First-principles data

## NaAsF6 (R-3)
DFT-LDA results
cell volume (hexagonal axes): 290.5 Å³
number of atoms in the cell: 24

## anti-CdCl2-type Cs2O
BLYP results
remark: doubtful: it relaxed to a cell whose proportions differ from the given one's by over 8%
unit cell volume (hexagonal axes, Z = 3): 374.6 Å³